formula	space group	method	3d-projected local density of states at the Fermi level per eV per scandium atom	5d-projected local density of states at the Fermi level per eV per hafnium atom	4s-projected local density of states at the Fermi level per eV per gallium atom	4p-projected local density of states at the Fermi level per eV per gallium atom
Ga$_6$HfSc$_5$	Immm, no. 71	r²SCAN	0.57	0.77	0.057	0.14